Computed values

When calcium iridium oxide (CaIrO4) (#60) is calculated with r2SCAN, the shear modulus of elasticity is 36 GPa and the elastic modulus is 96 GPa. When C10H14MnN4O8 (P-1) is calculated with r2SCAN+rVV10, the shear modulus of elasticity is 8.7 GPa, the elastic modulus is 22.8 GPa, the lateral contraction ratio ν is 0.31, the mass density is 1.84 g/cm^3, the bulk modulus (K) is 16.1 GPa and the universal anisotropy index A^U is 4.1. We ran r2SCAN on Y4Pt3Au (Pmm2) and found that its shear modulus of elasticity is 32.2 GPa, its elastic modulus is 87.6 GPa, its lateral contraction ratio ν is 0.36, its mass density is 10.5 g/cm^3, its bulk modulus (K) is 103 GPa and its universal anisotropy index A^U is 0.49. When C1 O5 Ti4 (#5) is calculated with r2SCAN, the shear modulus of elasticity is 94 GPa and the elastic modulus is 245 GPa. When actinium lead carbide (Ac3PbC) (#221) is calculated with r2SCAN, the shear modulus of elasticity is 35 GPa and the elastic modulus is 86 GPa. We ran r2SCAN on Pd14InSb (P4/mmm) and found that its shear modulus of elasticity is 44.2 GPa, its elastic modulus is 122 GPa, its lateral contraction ratio ν is 0.38, its mass density is 11.6 g/cm^3, its bulk modulus (K) is 174 GPa and its universal anisotropy index A^U is 2.2. We ran r2SCAN on CuPSe (Pnma) and found that its shear modulus of elasticity is 28.6 GPa, its elastic modulus is 76.5 GPa, its lateral contraction ratio ν is 0.34, its mass density is 4.97 g/cm^3, its bulk modulus (K) is 76.4 GPa and its universal anisotropy index A^U is 1.7. We ran r2SCAN on Ca3Rh(CN)3 (P63/m) and found that its shear modulus of elasticity is 25.1 GPa, its elastic modulus is 67.2 GPa, its lateral contraction ratio ν is 0.34, its mass density is 3.11 g/cm^3, its bulk modulus (K) is 70.4 GPa and its universal anisotropy index A^U is 0.90.